Simulation summary

Crystal; Symmetry; Case; Method; Remark; Result
In3Ga2AlP6; C222; on the lattice of In3Ga2AlAs6; GW (G0W0@r2SCAN); -; calculated minimum direct band gap 1.287 eV
MnSnZn; P4/nmm; at the lattice parameters of MnZnGe; HSE06; -; lowest zone-center optical phonon frequency (negative if imaginary) 81.91 cm⁻¹
AsCsK2O4; I-42m; at a pressure of 10 GPa; HSE06+BSE; -; "binding energy E_b of the lowest-energy direct exciton 1.116 eV; n_BSE(589 nm) 1.783"
AuIrS4; P2/m; -; PBEsol; -; "isotropic aggregate V_S 2.457 km/s; Debye temperature Θ_D from the average sound velocity 306.9 K"
β-FeSi2; -; electron carriers; r2SCAN+SOC; The undoped crystal's own electrons and holes change the coefficient by 10 μV/K or more up to 10¹⁸ per cm³ at 600 K and up to 10¹⁹ at 900 K, and the second set's often at heavier doping and lower temperature too. Those values, of which some even have their sign reversed, hang on the gap, and on giving electrons and holes the same relaxation time. HSE06 gives these bands a gap of 1.60 eV; "S (600 K, doping 1e+18 cm⁻³) -808 uV/K; S (600 K, doping 1e+19 cm⁻³) -620 uV/K; S (600 K, doping 1e+20 cm⁻³) -422 uV/K; S (600 K, doping 1e+21 cm⁻³) -225 uV/K"
InN3Y4; Cmcm; -; r2SCAN; the magnetic order is undecided; "largest atom-resolved magnetic moment 0.07 Bohr magnetons; net magnetization 0.04 T; unsigned degree of spin polarisation at E_F 25 %"
delafossite CuGaO2; R-3m; -; the Wannier-Mott model (on r2SCAN's masses and permittivity); -; "Wannier–Mott exciton Rydberg energy Ry* 0.198 eV; Wannier-Mott exciton radius 6.7 Å"
AsBaISr; R3m; -; HSE06; -; calculated VBM–CBM gap 2.08 eV
GeNpO5Rb; C2/c; -; r2SCAN shifted to the HSE06 gap; -; "static index of refraction (electronic only) 1.87; ion-clamped dielectric constant 3.51; refractive index at 589 nm 1.92; double refraction at long wavelengths 0.086; 589 nm birefringence 0.091; Abbe's number 25"
Am3CmZr4O14; R-3m; -; r2SCAN shifted to the HSE06 gap; -; "static index of refraction (electronic only) 2.06; ion-clamped dielectric constant 4.23; refractive index at 589 nm 2.11; double refraction at long wavelengths 0.040; 589 nm birefringence 0.059; Abbe's number 25"
RbO3; P21; -; MACE-MPA-0 (machine-learned potential); "doubtful: it relaxed to a cell whose proportions differ from the given one's by over 8%; without LO-TO splitting"; highest optical phonon frequency at Γ 970 cm⁻¹
K2GeSe3; P-1; interstitial H; DD-RSH-CAM; -; "(+1/−1) level relative to the valence band maximum 2.17 eV; (+1/−1) level's depth below the conduction band minimum 1.47 eV"
C4O2S4; P2_1/c; at a pressure of 0.5 GPa; r2SCAN+D3(BJ)-ATM; -; CBM effective mass 2.48 m_0
Ag2Cu3; P4/nmm; -; r2SCAN; -; "elastic stiffness C11 156 GPa; elastic stiffness C12 103 GPa; elastic stiffness C13 124 GPa; elastic stiffness C33 141 GPa; elastic stiffness C44 63.7 GPa; elastic stiffness C66 55.7 GPa"
C2H8Br3CuNO; P-1; -; r2SCAN+rVV10; -; "phonon free energy F_ph(50 K) 198 meV atom⁻¹; phonon free energy F_ph(100 K) 195 meV atom⁻¹; phonon free energy F_ph(200 K) 184 meV atom⁻¹; phonon free energy F_ph(298 K) 167 meV atom⁻¹; phonon free energy F_ph(600 K) 94 meV atom⁻¹; phonon free energy F_ph(1000 K) -42 meV atom⁻¹"
O3PdZn; R-3; -; r2SCAN; -; "K/G 3.61; longitudinal elastic wave velocity (v_l) 6.05 km/s; transverse speed of sound 2.72 km/s; mean sound velocity v_m 3.07 km/s; Θ_D 416 K; κ_ph,min 1.3 W m⁻¹ K⁻¹"